First-principles data

Sn2SeS3 in R-3m was studied in PBEsol, where its unit cell volume (hexagonal axes) equals 862.9 Å³, its number of formula units Z equals 6 and its volume per atom equals 23.97 Å³.